- NbCuZnGa (Pmmm, #47): r2SCAN volume of the unit cell (Z = 1) 58.08 Å³
- V4GaGe (P4/mmm, #123): mBEEF volume of the unit cell (Z = 1) 80.97 Å³, volume per atom 13.49 Å³
- BaGaSn (I4_1md, #109): r2SCAN volume of the unit cell 380.4 Å³, number of formula units Z 4
- MnGeO3 ilmenite: PBE+U volume of the unit cell (hexagonal axes) 331.7 Å³, number of formula units Z 6, volume per atom 11.06 Å³
- Y2Co2RhGe (C2/m, #12): r2SCAN volume of the unit cell (12 atoms) 194.8 Å³
- WMoC (R3m, #160): PET-MAD-S 1.6 (machine-learned potential) volume of the unit cell (hexagonal axes, Z = 3) 110.4 Å³
- Mg2Zr2PdPtIn2 (P-4m2, #115): PBEsol volume of the unit cell (Z = 1) 150.5 Å³
- ZnGeN2 (P2_1/c, #14): PBEsol volume of the unit cell 190.8 Å³, number of formula units Z 4, volume per atom 11.93 Å³
- BaScGeSi (Amm2, #38): MACE-MPA-0 (machine-learned potential) volume of the unit cell 217.7 Å³, number of formula units Z 2
- SrLaZnIn (F-43m, #216): MACE-MPA-0 (machine-learned potential) volume of the unit cell (Z = 4) 481.7 Å³
- BaYCuFeO5 (I4/mmm): r2SCAN+U volume of the unit cell 460.4 Å³, number of atoms in the cell 36
- In4BAl3N8 (Cm, #8): PBE volume of the unit cell 404.7 Å³, number of formula units Z 2
- Rb2Sn2Cl3I3 (Pmmm, #47): rev-vdW-DF2 volume of the unit cell 421.7 Å³, number of formula units Z 1, volume per atom 42.17 Å³
- Pb8SnSiGe2 (I4/mmm, #139): r2SCAN volume of the unit cell 750.2 Å³, number of formula units Z 2
- B4N3P (Cm, #8): GFN1-xTB (tight binding) volume of the unit cell 117.9 Å³, number of atoms in the cell 16, volume per atom 7.366 Å³
- Ca5Mg (C2/m): PBEsol volume of the unit cell 447.3 Å³, number of atoms in the cell 12
- Y3MnNi8 (R3m, #160): r2SCAN volume of the unit cell (hexagonal axes) 516.6 Å³, number of formula units Z 3
- Mg3Te2Se (Immm, #71): vdW-DF2 volume of the unit cell 316.5 Å³, number of atoms in the cell 12
- Pt4VSi3 (Pm): WC (remark: doubtful: it relaxed to a cell whose proportions differ from the given one's by over 8%) volume of the unit cell (8 atoms) 118.8 Å³
- Li2MgGeO4 (C2/m, #12): PBEsol volume of the unit cell (Z = 4) 279.0 Å³
- Ca2Hf2SiCl5 (Immm, #71): PET-OMat-S (machine-learned potential) volume of the unit cell 474.3 Å³, number of atoms in the cell 20
- FeCo (Pm-3m, #221): PBE volume of the unit cell 23.13 Å³, number of formula units Z 1
- W2Cr3Si (Amm2): r2SCAN+rVV10 volume of the unit cell 154.9 Å³, number of formula units Z 2, volume per atom 12.91 Å³
- BaAl2SiS6 (Cc, #9): r2SCAN+rVV10 volume of the unit cell (Z = 4) 900.4 Å³